Computed values

Compound & Space group & System & Theory & Least direct gap by G0W0 from r2SCAN [eV] & Excess of the least direct gap over the band gap by G0W0 from r2SCAN [eV] \\
\hline
BaIn2Te4 & Cccm & start: r²SCAN & G0W0 from r2SCAN & 2.50 & 0.29 \\
ordered GeSe0.75S0.25 & R-3m, no. 166 & start: r²SCAN & G0W0 from r2SCAN & 0.48 & 0.02 \\